Re (10-10) deposited on Au (110), lattice match 2 by r2SCAN+rVV10 -> separation work 3.39 J/m^2, shortest film–substrate distance 2.67 Å, contact potential difference (CPD) -0.209 eV
TaSi2 (10-10) deposited on TbNiSb (100) by r2SCAN+rVV10 (remark: this method failed a lab check: work of separation) -> separation work 2.73 J/m^2
NiO (100) deposited on NiF2 (100) by r2SCAN+rVV10 -> separation work 1.21 J/m^2, shortest film–substrate distance 1.99 Å, interfacial dipole energy -0.49 eV
V6Si5 (011) deposited on PrHg (110) by r2SCAN+rVV10 -> separation work 2.31 J/m^2, shortest film–substrate distance 2.56 Å, contact potential difference (CPD) 1.05 eV
YMg (111) deposited on YH2 (111) by r2SCAN+rVV10 -> separation work 1.22 J/m^2, shortest film–substrate distance 2.14 Å, contact potential difference (CPD) -0.0507 eV
KMgH3 (110) deposited on LaCrO3 (100) by r2SCAN+rVV10 -> separation work 2.49 J/m^2, shortest film–substrate distance 1.79 Å, interfacial dipole energy -0.189 eV
Pnma LaBO3(100) on I4/m Ga2Te5(101) by r2SCAN+rVV10 -> separation work 0.629 J/m^2, shortest film–substrate distance 1.87 Å, interfacial dipole energy -1.36 eV
Cu (100) deposited on Ca2Si (001) by r2SCAN+rVV10 (remark: this method failed a lab check: work of separation) -> separation work 1.98 J/m^2
I4/mmm MoSi2(001) on R3m MoS2(0001) by r2SCAN+rVV10 (remark: this method failed a lab check: work of separation) -> separation work 0.551 J/m^2
hexagonal La (0001) deposited on Cu2HgSiS4 (010) by r2SCAN+rVV10 (remark: this method failed a lab check: work of separation) -> separation work 2.30 J/m^2
In4Se3 (010) deposited on SiSe2 (010) by r2SCAN+rVV10 -> separation work 0.19 J/m^2, shortest film–substrate distance 3.32 Å, interfacial dipole energy 0.25 eV
Pnma YCuS2(100) on P42/mnm TiO2(110) by r2SCAN+rVV10 -> separation work 1.24 J/m^2, shortest film–substrate distance 2.25 Å, interfacial dipole energy 0.318 eV